We ran r2SCAN on In3Ga8Sn3 [Immm, orthorhombic] and found that its interband ε2 (3 eV) is 10 and its interband ε2 (5 eV) is 1.9.

We ran r2SCAN on BaPt2GaGe [I4mm, tetragonal] and found that its width of hyperbolic range is 0.00 eV and its mean interband ε2 from 800 to 2500 nm is 23.

When KFeO2 [Pbca] (temperature: 300) is calculated with Boltzmann equation in r2SCAN+U, the mean width of the phonons, as a share of their frequency, at 300 K by the Boltzmann equation in r2SCAN+U is 9.00 %.

When Nb2VPd9 [P4/mmm, tetragonal] is calculated with r2SCAN, the states at the Fermi level per eV per atom of its element (Nb 4d) is 0.78, the states at the Fermi level per eV per atom of its element (V 3d) is 0.14 and the states at the Fermi level per eV per atom of its element (Pd 4d) is 0.079.

We ran r2SCAN on HfV2Ga4 [I4/mmm] and found that its density is 8.65 g/cm³, its energy above competing phases is -44 meV/atom, its cohesive energy is 4.31 eV/atom and its states at Fermi level is 0.17 per eV per atom.

When Fr2LiDyI6 [Fm-3m, cubic] is calculated with r2SCAN+rVV10 shifted to the HSE06 gap (remark: 4f levels left out), the refractive index at long wavelengths is 1.97, the electronic permittivity is 3.89, the refractive index at 589 nm is 2.04, the Abbe number is 20, the onset of direct absorption at 1 per μm is 4.25 eV and the calculated onset above band gap is 0.18 eV.

We ran r2SCAN on Zr10Al6O(0001) surface [P-31m, trigonal] (top layer Zr3Al3, then Zr2O) and found that its work function is 4.15 eV.

We ran HISS on a neutral Zn_Mg center (next to 4 S) in Mg3Zn3S5Se [Cm, monoclinic] (supercell of 36 atoms) and found that its calculated widest gap near the Fermi level is 4.057 eV and its calculated gap between filled and empty levels is 4.057 eV.

When Sr6Br5Cl7 [Amm2] is calculated with HSE06, the calculated least direct gap is 6.13 eV and the calculated band gap with spin-orbit coupling is 6.10 eV.

We ran r2SCAN on Ba6Pt2Ag [R3, rhombohedral] (remark: metallic, and in good metals electrons carry most of the heat) and found that its bulk over shear modulus is 2.00, its longitudinal sound speed is 2.31 km/s, its transverse sound speed is 1.27 km/s, its mean sound speed is 1.41 km/s, its Debye temperature is 116 K and its minimum lattice thermal conductivity is 0.21 W/(m K).

We ran r2SCAN on scheelite-type YVO4 [I41/a] and found that its elastic constant (C11) is 257 GPa, its elastic constant (C12) is 128 GPa, its elastic constant (C13) is 103 GPa, its elastic constant (C33) is 223 GPa, its elastic constant (C44) is 60.9 GPa and its elastic constant (C66) is 76.6 GPa.

When Y2Ni4Sn3 [Cmce, orthorhombic] is calculated with r2SCAN, the field gradient Vzz (Y) is 5.58 ×10²¹ V/m² and the field gradient's asymmetry (Y) is 0.04.

We ran HSE06 on CaLaSi2(001) surface [Cmcm, orthorhombic] (d_slab = 9.8 Å) and found that its calculated band gap is 0.00 eV.

We ran r2SCAN on La2B8O15 [P2/c, monoclinic] and found that its volume is 8.7 Å³/atom.

We ran PBEsol on Cs2PbSe2O8 [R-3m, rhombohedral] and found that its lowest optical phonon at the zone centre (negative if imaginary) is -35.47 cm⁻¹, its mean electronic relative permittivity is 3.385, its long-wavelength refractive index (mean over directions) is 1.840 and its birefringence (extraordinary less ordinary index) is -0.084.

When Ce2Fe2O5S2 [I4/mmm, tetragonal] is calculated with r2SCAN, the mean spins with what they induce (Fe) is 5 μB.